DFT (PBE) gives Pd$_{6}$MoSi$_{6}$ (P6/mmm, hexagonal) a cell volume V (13 atoms) of 195.2 Å³. PET-MAD-S 1.6 (machine-learned potential) gives Zr$_{2}$WGe$_{2}$ (P4/mbm, tetragonal) a unit cell volume of 177.2 Å³ and a number of atoms in the cell of 10.